Q: What does r2SCAN meta-GGA give for Si7C (P-43m)?
A: The constant-volume heat capacity (Cv, 50 K) is 13.6 J/(mol K), the constant-volume heat capacity (Cv, 100 K) is 49.6 J/(mol K), the constant-volume heat capacity (Cv, 200 K) is 114.4 J/(mol K), the constant-volume heat capacity (Cv, 298 K) is 150.4 J/(mol K), the constant-volume heat capacity (Cv, 600 K) is 184.8 J/(mol K) and the constant-volume heat capacity (Cv, 1000 K) is 194.4 J/(mol K).

Q: What does PBEsol+DMFT give for TiRuAl4 intermetallic (Cmmm)?
A: The electronic specific heat coefficient Cel/T is 6.282 mJ/(mol K²).

Q: What does r2SCAN meta-GGA give for Ca2Pt2GaGe3 (Cm)?
A: The formation energy relative to the convex hull is 54 meV per atom, the cohesive energy per atom is 4.51 eV atom⁻¹, the DOS at the Fermi level is 0.34 per eV per atom, the bare Sommerfeld coefficient is 6.48 mJ/(mol K²), the ρ is 8.28 g/cm3 and the energy of formation including the spin-orbit interaction is -0.750 eV atom⁻¹.

Q: What does PBEsol+DMFT give for CoNi5Al2 (I4/mmm)?
A: The electronic specific heat coefficient Cel/T is 65.264 mJ/(mol K²).

Task: estimate the r2SCAN meta-GGA result for Sr2Zn2GeSi (P-6m2).
Answer: formation energy relative to the convex hull 1 meV per atom, cohesive energy per atom 3.09 eV atom⁻¹, DOS at the Fermi level 0.16 per eV per atom, bare Sommerfeld coefficient 2.22 mJ/(mol K²) and ρ 4.66 g/cm3

Task: estimate the r2SCAN meta-GGA result for Sr2Pt2Cd (Immm).
Answer: formation energy relative to the convex hull 1 meV per atom, cohesive energy per atom 4.02 eV atom⁻¹, DOS at the Fermi level 0.45 per eV per atom, bare Sommerfeld coefficient 5.25 mJ/(mol K²), ρ 9.04 g/cm3 and energy of formation including the spin-orbit interaction -0.775 eV atom⁻¹

Task: estimate the r2SCAN+D4, quasi-harmonic to first order, at constant pressure, with the electrons' part, if any result for Ga2SiS2 (P-3m1).
Answer: heat capacity at constant pressure at room temperature (r2SCAN) 109.5 J/(mol K)

Task: estimate the PBEsol, quasi-harmonic to first order, at constant pressure, with the electrons' part, if any result for UMoC2 (uranium molybdenum carbide) (Pnma).
Answer: Cp at room temperature (PBEsol) 79.6 J/(mol K)

Q: What does PBEsol+DMFT give for ZrRhGa intermetallic (Amm2)?
A: The electronic specific heat coefficient Cel/T is 5.190 mJ/(mol K²).

Task: estimate the r2SCAN meta-GGA result for CaScPt2Ga4 intermetallic (Amm2).
Answer: formation energy relative to the convex hull 21 meV per atom, cohesive energy per atom 4.49 eV atom⁻¹, DOS at the Fermi level 0.42 per eV per atom, bare Sommerfeld coefficient 8.00 mJ/(mol K²), ρ 8.82 g/cm3 and energy of formation including the spin-orbit interaction -0.874 eV atom⁻¹

Q: What does r2SCAN+U give for NiSeO2 (P1)?
A: The phonon contribution to the entropy (T = 100 K) is 32.0 J/(mol K), the phonon contribution to the entropy (T = 200 K) is 70.4 J/(mol K), the phonon contribution to the entropy (T = 298 K) is 100.4 J/(mol K), the phonon contribution to the entropy (T = 600 K) is 162.0 J/(mol K) and the phonon contribution to the entropy (T = 1000 K) is 211.2 J/(mol K).

Task: estimate the r2SCAN meta-GGA result for amorphous Ni71Hf15Al14 (remark: a learned potential made the glass; some cells are partly ordered).
Answer: phonon entropy at room temperature 3.78 k_B per atom and vibrational zero-point energy 35.6 meV per atom

Q: What does PBEsol+DMFT give for Ru3Ir2Co2 intermetallic (R-3m)?
A: The electronic specific heat coefficient Cel/T is 36.127 mJ/(mol K²).

Q: What does DFT (PBEsol) give for MgAuSb (magnesium gold antimonide) (F-43m)?
A: The αV/3 (300 K) is 14.08 ppm/°C, the Grüneisen parameter at room temperature is 1.893, the isobaric heat capacity at room temperature is 73.92 J/(mol K) and the entropy at 298.15 K is 118.83 J/(mol K).

Task: estimate the r2SCAN+U result for Fr2Cu3FeF12 (francium copper iron fluoride) (C2/m).
Answer: formation energy relative to the convex hull 0.0 meV per atom, DOS at the Fermi level 0.10 per eV per atom, bare Sommerfeld coefficient 4.3 mJ/(mol K²), ρ 5.52 g/cm3 and energy of formation including the spin-orbit interaction -2.328 eV atom⁻¹

Task: estimate the r2SCAN meta-GGA result for amorphous Co61Ti18Zr11Hf10 (remark: a learned potential made the glass).
Answer: phonon entropy at room temperature 3.99 k_B per atom and vibrational zero-point energy 31.7 meV per atom